Computed values

| formula | symmetry | method | real part ε1 of the complex permittivity for 633 nm light | Im(ε) at 633 nm |
|---|---|---|---|---|
| Rh2Pt4Sb | C2/m | r2SCAN | -14 | 29 |
| Al₆ZnCuLa₂ | No. 99 | r2SCAN | -0.70 | 30 |
| Bi₄PtRhBa₂ | No. 38 | r2SCAN+rVV10 | -0.92 | 14 |
| Hf2ZnAl2 | C2/m | r2SCAN | 1.4 | 19 |
| VMn2Ru | F-43m | r2SCAN | 9.5 | 28 |
| Rh₆SrSe₈ | No. 148 | r2SCAN | 4.7 | 18 |
| Mn₄WNb₅ | No. 123 | r2SCAN | 4.6 | 40 |
| YGaAl4 | Immm | r2SCAN | -17 | 34 |
| AlGaScLa | No. 216 | r2SCAN | -1.8 | 28 |
| W₃V₄Ta | No. 47 | r2SCAN | 3.3 | 24 |
| AlCu₁₁La | No. 12 | r2SCAN | -13 | 14 |
| CeYbSe3 | Cmcm | r2SCAN+rVV10 | 8.3 | 4.9 |
| GaRuCoGe | No. 216 | r2SCAN | 0.16 | 19 |
| Sc2Rh2In | Immm | r2SCAN | 9.3 | 16 |
| Mg3InSn | P21/m | r2SCAN | -35 | 25 |
| Ga₁₅In₂Mg₂ | No. 166 | r2SCAN | -38 | 32 |
| Au₇Pd₅Ca | No. 44 | r2SCAN | -5.0 | 15 |
| Ga₂Ag₃ | No. 62 | r2SCAN | -27 | 18 |
| Sr3Cd8Ge4 | I4/mmm | r2SCAN | 3.9 | 18 |
| Rh₃Si₇ | No. 229 | r2SCAN | 22 | 16 |
| Ga₅IrY₃ | No. 189 | r2SCAN | 13 | 19 |
| FeTaZr₂ | No. 99 | r2SCAN | -4.9 | 25 |
| PdSc₂Ge₃ | No. 8 | r2SCAN | 1.3 | 23 |
| Y6AsN2S2 | C2/m | r2SCAN | -0.28 | 7.3 |
| Fe4Ni3 | P6/mmm | r2SCAN | -5.2 | 24 |
| GaCo₅Ti₄ | No. 123 | r2SCAN | 14 | 21 |
| Sc2Au2Sn | P4/mbm | r2SCAN | 0.46 | 27 |
| Sc₂PS | No. 166 | r2SCAN | 4.6 | 3.7 |
| WMgB₄ | No. 191 | r2SCAN | -4.8 | 15 |
| Ag₅Eu | No. 191 | r2SCAN | -14 | 7.8 |
| La3MgGa2 | P4/mmm | r2SCAN | -4.0 | 21 |
| Ti2Pd3Zn | P4mm | r2SCAN | 7.0 | 18 |